DFT results

According to PBEsol+D3(BJ), tetragonal LiCd2InTe4 (I-42m) has a unit cell volume (Z = 2) of 506.2 Å³.

At the r2SCAN+rVV10 level, orthorhombic MgInSc2Ni (Cmcm) shows a unit cell volume (Z = 4) of 390.3 Å³.

At the DFT (r2SCAN) level, triclinic CuScW2O8 (P-1) shows a unit cell volume of 142.9 Å³ and a number of atoms in the cell of 12.

According to r2SCAN+U, tetragonal Gd2NiO4 (I4/mmm) has a unit cell volume of 171.9 Å³, a number of atoms in the cell of 14 and a volume per atom of 12.28 Å³.